{"formula": "BaCuScTeS₂", "sg": "Cmcm", "xc": "r2SCAN+rVV10", "computed least direct gap with spin-orbit coupling [eV]": 0.48}
{"formula": "TlAlSe₂", "sg": "C2/c", "xc": "r2SCAN+rVV10", "computed least direct gap with spin-orbit coupling [eV]": 1.68}
{"formula": "Sr₃Th₃UN₈", "sg": "R3̄m", "xc": "DFT-r2SCAN", "computed least direct gap with spin-orbit coupling [eV]": 1.28}
{"formula": "RaAl₂Se₄", "sg": "I422", "xc": "r2SCAN+rVV10", "computed least direct gap with spin-orbit coupling [eV]": 3.44}
{"formula": "BaOsO₅", "sg": "Imm2", "xc": "DFT-r2SCAN", "computed least direct gap with spin-orbit coupling [eV]": 1.62}